Calculated properties

| Crystal | Space group | Theory | Result |
|---|---|---|---|
| Ag2PtZrO5 | C2/m, monoclinic | r2SCAN meta-GGA | volume of the unit cell (Z = 4) 563.4 Å³ |
| InSiP | R3m, rhombohedral | r2SCAN meta-GGA | volume of the unit cell (hexagonal axes) 426.6 Å³; number of atoms in the cell 18 |
| TiPt2S2Se4 | P3m1, trigonal | rVV10 | volume of the unit cell 191.7 Å³; number of formula units Z 1 |
| LaMgZn2 | Amm2, orthorhombic | WC | volume of the unit cell 176.7 Å³; number of formula units Z 2 |
| Na2GeBr4 | Cmmm, orthorhombic | revTPSS | volume of the unit cell (Z = 2) 408.1 Å³ |
| C6H12N2O8 | P-1, triclinic | HSE06+D3 | volume of the unit cell (28 atoms) 245.6 Å³ |
| CaCu5-type SrCu5 | - | DFT (PBE) | volume of the unit cell (6 atoms) 98.17 Å³ |
| Sc2AlN3 | P-3m1 | DFT (PBE) | volume of the unit cell (Z = 1) 62.89 Å³; volume per atom 10.48 Å³ |